{"compound": "ordered RbTe0.75Se0.25", "space_group": "Pm, #6", "system": "+1.5% (001) biaxial strain", "method": "GLLB-SC", "directional harmonic mean hole mass ⟨1/m_h*⟩⁻¹ [mₑ]": 0.855}
{"compound": "Rb2SnBr2I2", "space_group": "I4/mmm, #139", "method": "r²SCAN", "directional harmonic mean hole mass ⟨1/m_h*⟩⁻¹ [mₑ]": 0.166, "shear modulus (VRH average) [GPa]": 6.19, "Hill-averaged Young's modulus [GPa]": 16.30, "elastic stiffness constant C11 [GPa]": 37.28, "elastic stiffness constant C12 [GPa]": 5.07}